At the r²SCAN+rVV10 level, NbAs₂(001) (C2/m) on an AlTaO₄(010) (Pbcn) substrate (remark: this method failed a lab check: work of separation) shows a W_sep of 1.65 J/m2.
At the r²SCAN+rVV10 with HSE06 band edges level, Te on Cd's site in CdZn3Te4 (P-43m) (remark: further charges may be stable) shows a number of unpaired spins in charge state +2 of 0.00, a number of unpaired spins in charge state +1 of 1, a number of unpaired spins in charge state 0 of 0.00 and a number of unpaired spins in charge state -2 of 0.00.
According to r2SCAN, FePdRh₂ (R3̄m, #166) has an E_form of -0.03 eV/atom.
At the r2SCAN level, BLiO₄Si (I4̄, #82) shows an electric field gradient (EFG) V_zz at lithium nuclei of 0.148 ×10²¹ V/m², an asymmetry parameter η of the Li EFG tensor of 0.00, a Li quadrupolar coupling constant C_Q (absolute value) of 0.143 MHz, a highest nuclear quadrupole resonance frequency of lithium of 0.071 MHz, an electric field gradient (EFG) V_zz at silicon nuclei of 0.75 ×10²¹ V/m² and an asymmetry parameter η of the Si EFG tensor of 0.00.